First-principles data

Formula, Symmetry, Method, Remark, Result
NaTaN2, R-3m, r²SCAN+rVV10, -, magnetic moment per formula unit 0.00 μB
XeF2 (xenon(II) fluoride), "I4/mmm, #139", r²SCAN+D4, -, magnetic moment 0.00 μB per formula unit
SiS2 (silicon(IV) sulfide), "P2_1/c, #14", r²SCAN+rVV10, -, total moment μ_tot 0.00 μB per formula unit
Zr6N, "P-31m, #162", r²SCAN+rVV10, -, net moment per formula unit 0.00 μB
CrPtS4, "P2/m, #10", rev-vdW-DF2, another spin order may be lower, net magnetic moment 2.39 μB per formula unit
Co2Pd14S7, "Fmm2, #42", DFT-r2SCAN, -, magnetic moment 0.00 μB per formula unit
Cs2WSe4, "Pnma, #62", r²SCAN+rVV10, -, net magnetic moment 0.00 μB per formula unit
Rb2AsS3, "P2_1/c, #14", DFT-r2SCAN, -, magnetic moment 0.00 μB per formula unit